Formula & Space group & Method & Result \\
\hline
BaCu2Al & No. 12 & DFT-r2SCAN & unit-cell volume (Z = 2) 183.3 Å³ \\
Ge3Pb3C2 & No. 160 & HSE03 & unit-cell volume (hexagonal axes) 518.5 Å³; number of formula units Z 3 \\
SrK2S2 & No. 164 & vdW-DF3-opt2 & unit-cell volume (5 atoms) 146.9 Å³ \\
MgZnSn2(SO4)6 & No. 146 & r2SCANh & unit-cell volume (hexagonal axes, 102 atoms) 1352 Å³ \\
Hf2Al3C4 & P63/mmc & DFT-r2SCAN & unit-cell volume 211.1 Å³; number of atoms in the cell 18 \\
MgH2 & P63/mmc & DFT-r2SCAN & unit-cell volume 53.40 Å³; number of formula units Z 2; volume per atom 8.900 Å³ \\
Ge3Si2 & No. 160 & GFN1-xTB (tight binding) & unit-cell volume (hexagonal axes) 701.9 Å³; number of formula units Z 6; volume per atom 23.39 Å³ \\
MgAg2SnS4 & No. 121 & r2SCAN+D3(BJ) & unit-cell volume (16 atoms) 375.7 Å³ \\
NbCr4MoC6 & P-6m2 & DFT-PBEsol & unit-cell volume (Z = 1) 108.1 Å³; volume per atom 9.004 Å³ \\
Al3GaAs4 & No. 215 & SevenNet-l3i5 (machine-learned potential) & unit-cell volume 189.7 Å³; number of formula units Z 1 \\
Sr2CuN2 & No. 139 & DFT-r2SCAN & unit-cell volume (Z = 2) 183.3 Å³; volume per atom 18.33 Å³ \\
FeIr8 & No. 139 & DFT-r2SCAN & unit-cell volume (18 atoms) 252.2 Å³ \\
Bi3SbSi2O10 & P1 & MACE-MPA-0+D3(BJ) (machine-learned potential) & unit-cell volume 223.5 Å³; number of atoms in the cell 16 \\
HfCuAg & No. 107 & DFT-PBEsol & unit-cell volume (6 atoms) 97.81 Å³; volume per atom 16.30 Å³ \\
CrZn4Ir4 & No. 8 & DFT-r2SCAN & unit-cell volume (Z = 2) 249.4 Å³ \\
TaPd4Cu5 & No. 2 & DFT-r2SCAN & unit-cell volume (Z = 1) 135.2 Å³ \\